Simulation summary

Formula & Space group & Method & Remark & Result \\
\hline
C$_{18}$H$_{22}$N$_4$O$_4$ & P$\bar{1}$ & r2SCAN+rVV10 & - & elastic constant (C24) 23.2 GPa; elastic constant (C25) -19.0 GPa; elastic constant (C26) -36.1 GPa; elastic constant (C34) 3.1 GPa; elastic constant (C35) 1.9 GPa; elastic constant (C36) -3.5 GPa \\
Ge$_{38}$In$_9$Se$_{53}$ glass & - & r2SCAN+rVV10 & a learned potential made the glass & density 4.98 g/cm³ \\